Within r2SCAN, Y₂Ni₂Ga₇Ge (space group Amm2, no. 38) is found to have a volume of 17 Å³/atom.
Y₃ScZn₂ (space group Pmc2₁, no. 26) was studied in r2SCAN, where its interband ε2 (0.5 eV) equals 51, its interband ε2 (0.75 eV) equals 50, its interband ε2 (1 eV) equals 39, its interband ε2 (1.25 eV) equals 31, its interband ε2 (1.5 eV) equals 25 and its interband ε2 (2 eV) equals 17.